Calculated properties

compound; symmetry; method; result
Cs₄SnTe₄ (cesium tin telluride); No. 121; r²SCAN+rVV10; volume of the conventional unit cell (18 atoms) 896.4 Å³
Au-Ga compound AuGa; No. 141; r2SCAN; "volume of the conventional unit cell 137.3 Å³; number of atoms in the cell 8"